Crystal, Symmetry, Functional, Result
Pd15CuBi4, No. 123, r2SCAN meta-GGA, unscreened Drude plasma energy 2.36 eV; smallest eigenvalue of the unscreened plasma frequency tensor 1.81 eV; plasmonic quality factor −ε1/ε2 at 633 nm 0.20; fraction of incident sunlight absorbed by an opaque specimen 36 %; visible light transmittance of a 10 nm film 15 %; width of the hyperbolic frequency range 0.00 eV
MnFeZn2, Cmmm, r2SCAN meta-GGA, unscreened Drude plasma energy 5.89 eV; smallest eigenvalue of the unscreened plasma frequency tensor 5.31 eV; lowest plasmon excitation energy 14.79 eV; plasmonic quality factor −ε1/ε2 at 633 nm 0.32; fraction of incident sunlight absorbed by an opaque specimen 37 %; visible light transmittance of a 10 nm film 32 %
CaPdCuAl, No. 160, r2SCAN meta-GGA, unscreened Drude plasma energy 6.47 eV; smallest eigenvalue of the unscreened plasma frequency tensor 4.08 eV; lowest plasmon excitation energy 7.18 eV; plasmonic quality factor −ε1/ε2 at 633 nm 2.1; fraction of incident sunlight absorbed by an opaque specimen 28 %
Ta5Cu4Ge4, No. 87, r2SCAN meta-GGA, unscreened Drude plasma energy 2.65 eV; smallest eigenvalue of the unscreened plasma frequency tensor 2.36 eV; lowest plasmon excitation energy 19.59 eV; fraction of incident sunlight absorbed by an opaque specimen 46 %; visible light transmittance of a 10 nm film 24 %; width of the hyperbolic frequency range 0.00 eV